## CFe2Si2Y2 (C2/m, #12)
r2SCAN results
shortest distance from Y to its first shell of neighbours: 2.564 Å
longest distance from Y to its first shell of neighbours: 2.564 Å